crystal; space group; method; remark; result
Fe2CoPd; P-6m2; rSCAN; another spin order may be lower; net moment per formula unit 8.05 μB
Li3Mn2NpSe6; C2/m; r2SCAN; -; magnetic moment 12.0 μB per formula unit
Rb2HfIrO6; Fm-3m; r2SCAN; -; net moment 0.00 μB/formula unit
Mn7Pd9; I4/mmm; PBEsol; not the ground state; net magnetic moment 30.87 μB/formula unit
Tl4Hg3O4; P2/m; r2SCAN; -; magnetic moment per formula unit 0.00 μB
AgMnTe2; P1; r2SCAN+rVV10; -; total spin moment per formula unit 0.00 μB
ZrGe3; Cmcm; r2SCAN; -; magnetic moment per formula unit 0.00 μB
Be4SnAs11; C2/m; r2SCAN; -; magnetic moment 0.00 μB/formula unit
BaMgGe; P4/nmm; r2SCAN+rVV10; -; net moment per formula unit 0.00 μB
TlCrO2Cl2; Pmm2; HSE06; another spin order may be lower; magnetic moment 3.0 μB per formula unit
Th7C3O2; Immm; r2SCAN; -; total magnetic moment 0.00 μB per formula unit
MnNiIrPt; Pmmm; PBEsol+SOC; another spin order may be lower; total magnetic moment 3.56 μB per formula unit
LiTmIr2; Fm-3m; PBE; 4f moments left out; M_tot per f.u. 0.00 μ_B
Hg2MoO4·H2O; Pbcn; r2SCAN; -; magnetic moment per formula unit 0.00 μB
Hg3(BO3)2; R-3c; r2SCAN; -; total magnetic moment 0.00 μB per formula unit
LiSrAgTe2; Pnma; r2SCAN+rVV10; -; M_tot per f.u. 0.00 μ_B